Ta10Nb in C2/m | r2SCAN meta-GGA | stiffness matrix element C46: -0.2 GPa
orthorhombic NiFeSi in Pnma | r2SCAN meta-GGA | stiffness matrix element C44: 103 GPa | stiffness matrix element C55: 79.4 GPa | stiffness matrix element C66: 129 GPa
orthorhombic AlBiGeO5 in Pbam | r2SCAN meta-GGA | stiffness matrix element C44: 76.5 GPa | stiffness matrix element C55: 101 GPa | stiffness matrix element C66: 107 GPa
monoclinic MnBaSe3 in C2/c | r²SCAN+rVV10 | stiffness matrix element C11: 75.1 GPa | stiffness matrix element C12: 28.9 GPa | stiffness matrix element C13: 24.0 GPa | stiffness matrix element C22: 76.3 GPa | stiffness matrix element C23: 26.9 GPa | stiffness matrix element C33: 89.7 GPa
triclinic MnZnSiO5 in P-1 | r²SCAN+U | stiffness matrix element C44: 104 GPa | stiffness matrix element C55: 80.3 GPa | stiffness matrix element C66: 38.3 GPa | stiffness matrix element C14: 21.3 GPa | stiffness matrix element C15: 18.3 GPa | stiffness matrix element C16: -51.8 GPa
monoclinic IrCeSr2O6 in P21/c | r2SCAN meta-GGA | stiffness matrix element C11: 213 GPa | stiffness matrix element C12: 145 GPa | stiffness matrix element C13: 102 GPa | stiffness matrix element C22: 214 GPa | stiffness matrix element C23: 89.5 GPa | stiffness matrix element C33: 262 GPa
hexagonal Ir3Th7 in P63mc | r2SCAN meta-GGA | stiffness matrix element C11: 127 GPa | stiffness matrix element C12: 68.8 GPa | stiffness matrix element C13: 55.1 GPa | stiffness matrix element C33: 110 GPa | stiffness matrix element C44: 24.2 GPa
triclinic C5H16Cl2MgO9P2 in P-1 | r²SCAN+rVV10 | stiffness matrix element C24: 3.3 GPa | stiffness matrix element C25: 4.3 GPa | stiffness matrix element C26: 2.1 GPa | stiffness matrix element C34: -4.2 GPa | stiffness matrix element C35: -0.1 GPa | stiffness matrix element C36: 2.2 GPa
monoclinic Sr5Ge2 in C2/c | r2SCAN meta-GGA | stiffness matrix element C44: 19.4 GPa | stiffness matrix element C55: 19.1 GPa | stiffness matrix element C66: 13.6 GPa | stiffness matrix element C15: 2.2 GPa | stiffness matrix element C25: -3.2 GPa | stiffness matrix element C35: 3.9 GPa
monoclinic Sn2In2Se5 in C2/m | r²SCAN+rVV10 | stiffness matrix element C46: -0.5 GPa
orthorhombic Ga2PbO4 in Ama2 | r2SCAN meta-GGA | stiffness matrix element C44: 24.3 GPa | stiffness matrix element C55: 38.1 GPa | stiffness matrix element C66: 33.2 GPa
4H-aluminium nitride in P63mc | r2SCAN meta-GGA | stiffness matrix element C11: 406 GPa | stiffness matrix element C12: 144 GPa | stiffness matrix element C13: 90.9 GPa | stiffness matrix element C33: 435 GPa | stiffness matrix element C44: 118 GPa
orthorhombic CaGe in Cmcm | r2SCAN meta-GGA | stiffness matrix element C44: 34.2 GPa | stiffness matrix element C55: 39.4 GPa | stiffness matrix element C66: 35.8 GPa
rhombohedral ZrMg2BiO6 in R3 | r²SCAN and HSE06 | stiffness matrix element C15: -3.1 GPa
tetragonal In4La3Sr in P4/mmm | r2SCAN meta-GGA | stiffness matrix element C11: 88.2 GPa | stiffness matrix element C12: 9.7 GPa | stiffness matrix element C13: 40.2 GPa | stiffness matrix element C33: 58.6 GPa | stiffness matrix element C44: 37.4 GPa | stiffness matrix element C66: 11.1 GPa
tetragonal SnCu3S4 | r2SCAN meta-GGA | stiffness matrix element C11: 103 GPa | stiffness matrix element C12: 70.1 GPa | stiffness matrix element C13: 68.8 GPa | stiffness matrix element C33: 106 GPa | stiffness matrix element C44: 42.3 GPa | stiffness matrix element C66: 41.9 GPa
trigonal AuAg2Pt3 in P-3m1 | r2SCAN meta-GGA | stiffness matrix element C11: 316 GPa | stiffness matrix element C12: 144 GPa | stiffness matrix element C13: 134 GPa | stiffness matrix element C33: 267 GPa | stiffness matrix element C44: 31.2 GPa | stiffness matrix element C14: 12.4 GPa
orthorhombic AlY3S6 in Cmc21 | r2SCAN meta-GGA | stiffness matrix element C11: 140 GPa | stiffness matrix element C12: 37.6 GPa | stiffness matrix element C13: 44.6 GPa | stiffness matrix element C22: 115 GPa | stiffness matrix element C23: 36.0 GPa | stiffness matrix element C33: 143 GPa
TlErS2 in R-3m | r²SCAN+rVV10 | stiffness matrix element C11: 101 GPa | stiffness matrix element C12: 27.8 GPa | stiffness matrix element C13: 34.5 GPa | stiffness matrix element C33: 97.0 GPa | stiffness matrix element C44: 31.6 GPa | stiffness matrix element C14: 12.2 GPa
orthorhombic Cd2MgS3 in Cmc21 | r2SCAN meta-GGA | stiffness matrix element C11: 85.8 GPa | stiffness matrix element C12: 50.9 GPa | stiffness matrix element C13: 43.8 GPa | stiffness matrix element C22: 85.8 GPa | stiffness matrix element C23: 44.1 GPa | stiffness matrix element C33: 92.8 GPa
YRhPd4 in Cmmm | r2SCAN meta-GGA | stiffness matrix element C44: 63.7 GPa | stiffness matrix element C55: 46.9 GPa | stiffness matrix element C66: 62.1 GPa
tetragonal Ir4Co in I4/m | r2SCAN meta-GGA | stiffness matrix element C16: -47.6 GPa
Pd5InGe in P4/mmm | r2SCAN meta-GGA | stiffness matrix element C11: 212 GPa | stiffness matrix element C12: 137 GPa | stiffness matrix element C13: 131 GPa | stiffness matrix element C33: 217 GPa | stiffness matrix element C44: 65.1 GPa | stiffness matrix element C66: 75.9 GPa
FeSiB in C2/m | r2SCAN meta-GGA | stiffness matrix element C44: 161 GPa | stiffness matrix element C55: 174 GPa | stiffness matrix element C66: 188 GPa | stiffness matrix element C15: 44.3 GPa | stiffness matrix element C25: -42.0 GPa | stiffness matrix element C35: 50.0 GPa
Zr2NiSi2 in C2/m | r2SCAN meta-GGA | stiffness matrix element C11: 248 GPa | stiffness matrix element C12: 131 GPa | stiffness matrix element C13: 119 GPa | stiffness matrix element C22: 254 GPa | stiffness matrix element C23: 105 GPa | stiffness matrix element C33: 261 GPa
monoclinic RhRu2 in C2/m | r2SCAN meta-GGA | stiffness matrix element C11: 558 GPa | stiffness matrix element C12: 181 GPa | stiffness matrix element C13: 239 GPa | stiffness matrix element C22: 572 GPa | stiffness matrix element C23: 191 GPa | stiffness matrix element C33: 523 GPa
orthorhombic Pd7Ca3P2 in Cmmm | r2SCAN meta-GGA | stiffness matrix element C11: 145 GPa | stiffness matrix element C12: 100 GPa | stiffness matrix element C13: 81.2 GPa | stiffness matrix element C22: 161 GPa | stiffness matrix element C23: 88.3 GPa | stiffness matrix element C33: 127 GPa
monoclinic IrCuCa3O6 in C2/c | r2SCAN meta-GGA | stiffness matrix element C44: 50.1 GPa | stiffness matrix element C55: 67.0 GPa | stiffness matrix element C66: 54.1 GPa | stiffness matrix element C15: 13.8 GPa | stiffness matrix element C25: -2.9 GPa | stiffness matrix element C35: -6.7 GPa
monoclinic Ni2YLa3 in C2/m | r2SCAN meta-GGA | stiffness matrix element C44: 15.5 GPa | stiffness matrix element C55: 17.7 GPa | stiffness matrix element C66: 18.2 GPa | stiffness matrix element C15: -2.2 GPa | stiffness matrix element C25: -0.5 GPa | stiffness matrix element C35: -0.7 GPa
monoclinic Co2NiSiO4 in Cm | r²SCAN+U | stiffness matrix element C11: 129 GPa | stiffness matrix element C12: 79.4 GPa | stiffness matrix element C13: 109 GPa | stiffness matrix element C22: 301 GPa | stiffness matrix element C23: 125 GPa | stiffness matrix element C33: 170 GPa
orthorhombic Al3Pd5 in Pbam | r2SCAN meta-GGA | stiffness matrix element C11: 280 GPa | stiffness matrix element C12: 103 GPa | stiffness matrix element C13: 138 GPa | stiffness matrix element C22: 265 GPa | stiffness matrix element C23: 153 GPa | stiffness matrix element C33: 241 GPa
orthorhombic Al2CaSr5O8F2 in Fmm2 | r2SCAN meta-GGA | stiffness matrix element C44: 69.8 GPa | stiffness matrix element C55: 51.1 GPa | stiffness matrix element C66: 75.7 GPa